| formula | space group | theory | lattice parameter a [Å] | cell length b [Å] | c-axis length [Å] |
|---|---|---|---|---|---|
| PtPdCd2 | C2/m | GGA-PBE | 9.074 | 3.018 | 5.284 |